With r2SCAN, we obtain for Ca2Au2Ga intermetallic (C2/m, #12) a formation energy of -0.76 eV/atom. With r2SCAN, we obtain for C1 S1 V2 (R-3m, #166) a plasma energy ħω_p of 2.87 eV, a Fermi-surface rms average of v_F of 2.92 ×10⁵ m/s, a product of electrical resistivity ρ and carrier mean free path λ of 18.4 ×10⁻¹⁶ Ω m², a lowest free-carrier plasma energy of 1.45 eV, a largest intraband plasma frequency of 3.36 eV and a product of resistivity and electron mean free path along the most favourable axis of 13.6 ×10⁻¹⁶ Ω m².